Calculated properties

Task: estimate the r2SCANh result for In₈Cu₁₆PbB₇Se₃₁Cl (No. 1).
Answer: conventional cell volume 1357 Å³ and number of atoms in the cell 64

Q: What does r2SCAN meta-GGA give for CdAg₂SiTe₄ (No. 121)?
A: The volume of the unit cell (Z = 2) is 505.1 Å³.

Task: estimate the r2SCAN meta-GGA result for ordered Ga₀.₅Al₀.₅BN₂ (No. 6).
Answer: cell volume V 67.40 Å³ and number of atoms in the cell 8

Q: What does DFT (PBE) give for CoBe₅ intermetallic (No. 216)?
A: The cell volume V (24 atoms) is 193.4 Å³ and the volume per atom is 8.060 Å³.